With r2SCAN+U, we obtain for the LaNiB<sub>3</sub>O<sub>7</sub> (221) surface [Cmme, orthorhombic] (top layer 2 O, then B, from the bulk band edges) a surface electron affinity of 2.59 eV. With r2SCAN+U, we obtain for the (10-1) surface of Co2B2O5 [P-1] (ending in O over Co, from the bulk band edges) a surface electron affinity of 2.72 eV. Calculations on the (20-1) surface of PbFe2(AsO4)2(OH)2 [C2/m] (ending in O over O, As, H and O, from the bulk band edges) with HSE06 hybrid DFT yield a surface electron affinity of 6.02 eV. Calculations on the Ca<sub>4</sub>NiO<sub>6</sub> (10-11) surface [R-3c, rhombohedral] (top layer a half-occupied layer of Ni, then O, from the bulk band edges) with r2SCAN+U yield a surface electron affinity of 4.08 eV.